Computed values

Crystal  Space group  Case  Theory  Remark  Result  experiment
Y2MgAu  P4/mmm  -  r²SCAN  -  mean atomic volume 25.1 Å3/atom  -
tetragonal WSi2(001) grown on tetragonal Sr4As2O(001)  -  -  r2SCAN+rVV10  this method failed a lab check: work of separation  work of separation W_sep 1.04 J/m2  -
magnesium selenide  Pmmn, No. 59  -  HSE06  -  theoretical band gap 3.62 eV  MgSe (zinc blende, F-43m): band gap 4.05 eV (300 K)
calcium metagermanate wollastonite  P-1, No. 2  -  r²SCAN  -  a-axis lattice thermal conductivity at room temperature (r2SCAN, phonon BTE) 2.88 W/(m·K); BTE-calculated b-direction phonon thermal conductivity κph at room temperature in r2SCAN 2.74 W/(m·K); c-axis lattice thermal conductivity at room temperature from the Boltzmann transport equation with r2SCAN 2.37 W/(m·K); phonon MFP at 50% of cumulative κL at room temperature from the Boltzmann transport equation with r2SCAN 42.2 nm; isotropic average of the lattice thermal conductivity tensor at room temperature without isotopic disorder (phonon Boltzmann equation, r2SCAN meta-GGA) 2.68 W/(m·K); four-phonon scattering fraction for heat-carrying modes at room temperature from the Boltzmann transport equation with r2SCAN 17.5 %  -
YbCu2Si2 (ytterbium copper silicide)  I4/mmm, No. 139  -  r²SCAN  -  ρλ figure of merit along the worst transport axis 13.9 ×10⁻¹⁶ Ω m²  -
LaY3  P-6m2  -  r²SCAN  -  mean atomic volume 34.7 Å3/atom  -
V4C3  R-3m  -  r²SCAN  -  average QTAIM charge of V 1.28 e; average QTAIM charge of C -1.71 e  -
Ba2CoCu2N2  Cmce  double counting: fixed, bands: r2scan, kelvin: 600  r2SCAN+DMFT at 600 K with a fixed double counting, paramagnetic  -  DMFT bandgap Eg in the PM phase 0.0 eV  -